formula & symmetry & system & theory & result \\
\hline
SnTi$_4$Hf & P6/mmm & - & r2SCAN meta-GGA & reflectance (450 nm) 53 %; reflectance (550 nm) 57 %; reflectance (633 nm) 57 %; reflectance (650 nm) 57 % \\
Bi$_2$O$_5$S & P1 & positive charge carriers (holes) & r2SCAN+SOC & Seebeck coefficient at 300 K (doping 1e+18 per cm³) 520 μV/K; Seebeck coefficient at 300 K (doping 1e+19 per cm³) 324 μV/K; Seebeck coefficient at 300 K (doping 1e+20 per cm³) 144 μV/K; Seebeck coefficient at 300 K (doping 1e+21 per cm³) 47 μV/K \\